{"compound": "InGa3As3Sb", "space_group": "Pm", "method": "DFT (r2SCAN)", "unit cell volume [Å³]": 205.9, "number of atoms in the cell": 8}
{"compound": "LiZnVS4", "space_group": "I-4", "method": "r²SCAN+rVV10", "cell volume V [Å³]": 303.1, "number of atoms in the cell": 14}
{"compound": "TlCu(BF4)F2", "space_group": "P2_1/m", "method": "DFT (r2SCAN)", "unit cell volume [Å³]": 262.4, "number of formula units Z": 2}
{"compound": "TiIrRhGa", "space_group": "F-43m", "method": "DFT-LDA", "unit-cell volume [Å³]": 221.3, "number of formula units Z": 4, "volume per atom [Å³]": 13.83}
{"compound": "CdZnAl4O8", "space_group": "F-43m", "method": "RPBE", "cell volume V [Å³]": 593.1, "number of formula units Z": 4}
{"compound": "NbFeNiSi2", "space_group": "I-4m2", "method": "MACE-MPA-0 (machine-learned potential)", "unit cell volume (Z = 2) [Å³]": 128.8}
{"compound": "ZnInGa", "space_group": "P-1", "method": "SOGGA11", "conventional cell volume (Z = 2) [Å³]": 127.4}
{"compound": "LaAu2Hg2", "space_group": "I4/mmm", "method": "AM05", "volume of the conventional unit cell (10 atoms) [Å³]": 223.3, "volume per atom [Å³]": 22.33}
{"compound": "Gd2HfRh5B2", "space_group": "P4/mbm", "method": "PBE+U", "cell volume (20 atoms) [Å³]": 307.8, "volume per atom [Å³]": 15.39}
{"compound": "Ca2P", "space_group": "R-3m", "method": "PBE+D3(BJ)", "cell volume (hexagonal axes) [Å³]": 294.7, "number of atoms in the cell": 9}
{"compound": "CsTaBr6", "space_group": "R-3", "method": "r²SCAN+rVV10", "unit-cell volume (hexagonal axes, 24 atoms) [Å³]": 787.7}
{"compound": "C8H17N3O5", "space_group": "P2_1", "method": "r²SCAN+rVV10", "conventional cell volume [Å³]": 547.1, "number of formula units Z": 2}
{"compound": "ReFeCoGe", "space_group": "F-43m", "method": "r²SCAN+rVV10", "volume of the unit cell (Z = 4) [Å³]": 197.7, "volume per atom [Å³]": 12.36}
{"compound": "NbSe5", "space_group": "Cmcm", "method": "r²SCAN+D4", "cell volume [Å³]": 604.8, "number of formula units Z": 4, "volume per atom [Å³]": 25.20}
{"compound": "YAgTe2", "space_group": "P-42_1m", "method": "rSCAN", "cell volume (Z = 2) [Å³]": 239.2}
{"compound": "YCuOS", "space_group": "P4/nmm", "method": "hybrid DFT (HSE06)", "unit cell volume (Z = 2) [Å³]": 122.0}